Simulation summary

trirutile Ta2VO6
functional: r2SCAN+U with independent particles and r2SCAN+U's gap, at long wavelengths
zero-frequency birefringence at the independent-particle level: 0.184
static refractive index in the independent-particle approximation: 2.61